Computed values

In4Au3Rb in #123, (102) slab
functional: DFT-r2SCAN
E_surf: 0.47 J m-2